Simulation summary

1T-TiTe$_{2}$ (P-3m1, no. 164); optB86b-vdW; total spin moment 0.00 μB/formula unit
NaAlTe$_{2}$ (C2/m, no. 12); DFT-r2SCAN; total spin moment 0.00 μB/formula unit
LaFe$_{2}$Ga$_{2}$B (P4/mmm, no. 123); DFT-r2SCAN; total spin moment 0.00 μB/formula unit
Cs$_{3}$LuO$_{3}$ (C2/m, no. 12); r2SCAN+rVV10; total spin moment 0.00 μB/formula unit